{"formula": "K₂TaCl₄F₂", "sg": "C2/m, No. 12", "xc": "r2SCAN+rVV10", "total spin moment [μB/formula unit]": 0.00}
{"formula": "CsMn₂SbBr₂", "sg": "P1̄, No. 2", "xc": "r2SCAN+rVV10", "total spin moment [μB/formula unit]": 0.00}
{"formula": "Na₂SnS₃", "sg": "C2/c, No. 15", "xc": "r2SCAN", "total spin moment [μB/formula unit]": 0.00}
{"formula": "InSiS₃", "sg": "P3̄1m, No. 162", "xc": "r2SCAN", "total spin moment [μB/formula unit]": 0.00}
{"formula": "YBiO", "sg": "Cmcm, No. 63", "xc": "r2SCAN+rVV10", "total spin moment [μB/formula unit]": 0.00}
{"formula": "RhCo", "sg": "P3m1, No. 156", "xc": "r2SCAN", "remark": "another spin order may be lower", "total spin moment [μB/formula unit]": 2.53}
{"formula": "Ti₄IrCo", "sg": "P4/mmm, No. 123", "xc": "r2SCAN", "remark": "doubtful", "total spin moment [μB/formula unit]": 0.46}
{"formula": "ScGaO3", "sg": "R-3", "xc": "PBE", "total spin moment [μB/formula unit]": 0.00}